Calculated properties

Calculations on K2TeO2F4 [I4/m] with r2SCAN meta-GGA yield an electron mass (in the ab plane) of 1.0 m_e and an electron mass (along c) of 0.83 m_e.
With r2SCAN meta-GGA, we obtain for orthorhombic GaZn₂Rh₃ [Cmmm] a shear modulus of 92.4 GPa, a Young's modulus of 241 GPa, a Poisson ratio of 0.30, a density of 10.6 g/cm³, a hydrostatic bulk modulus of 203 GPa and a universal anisotropy index of 0.25.